Computed values

| Compound | Symmetry | Functional | Remark | Result |
|---|---|---|---|---|
| Pb2ZrTiO6 | P4mm | DFT-PBEsol | - | volume of the unit cell (10 atoms) 134.2 Å³ |
| CdZn2S3 | Cmc21 | r2SCANh | - | cell volume V 511.7 Å³; number of formula units Z 4; volume per atom 21.32 Å³ |
| GeTeS | P21/c | r2SCAN+D4 | - | volume of the conventional unit cell (12 atoms) 351.0 Å³ |
| Sn2ZrTiO6 | P4mm | DFT-PBEsol | - | unit cell volume 133.8 Å³; number of formula units Z 1; volume per atom 13.38 Å³ |
| ZrNbMn3Zn | P-3m1 | DFT-r2SCAN | - | unit cell volume (12 atoms) 189.7 Å³ |
| Re2C | P63/mmc | PET-MAD-S 1.6 (machine-learned potential) | - | cell volume V 69.36 Å³; number of formula units Z 2 |
| Ca3PbS4 | Pmmm | DFT-HSE06 | - | volume of the conventional unit cell 193.3 Å³; number of atoms in the cell 8; volume per atom 24.16 Å³ |
| matlockite-type BaFI | - | DFT-PBEsol | - | unit cell volume 166.5 Å³; number of formula units Z 2 |
| cubic PbZrO3 | Pm-3m | revPBE | - | unit cell volume (5 atoms) 74.41 Å³; volume per atom 14.88 Å³ |
| RaAl2H6 | R3m | DFT-r2SCAN | - | conventional cell volume (hexagonal axes, Z = 3) 493.6 Å³ |
| ScHf5Fe4 | P4/mmm | DFT-r2SCAN | - | conventional cell volume (Z = 1) 171.0 Å³ |
| Nb4CoAs | P4/mcc | DFT-r2SCAN | - | volume of the conventional unit cell (Z = 2) 195.7 Å³ |
| La5Pb3 | P63/mcm | PET-OMAD-S (machine-learned potential) | doubtful: it relaxed to a cell whose proportions differ from the given one's by over 8% | unit cell volume 531.4 Å³; number of formula units Z 2 |
| TiCrN2 | P-6 | PET-OMat-S (machine-learned potential) | - | unit cell volume 114.6 Å³; number of formula units Z 3; volume per atom 9.550 Å³ |
| WOCl4 | I4 | DFT-PBEsol | - | unit cell volume (Z = 2) 302.3 Å³ |
| KLuO2 | R-3m | DFT-r2SCAN | - | volume of the conventional unit cell (hexagonal axes) 182.5 Å³; number of formula units Z 3; volume per atom 15.21 Å³ |